DFT results

GaAlAsSb in P3m1 was studied in DFT (PBEsol) (remark: doubtful: the gap is so narrow that the bands may be inverted), where its harmonic mean of the directional hole effective masses equals 0.126 m0. Tl2CdPbS4 in I-42m was studied in GLLB-SC, where its harmonic mean of the directional hole effective masses equals 0.635 m0.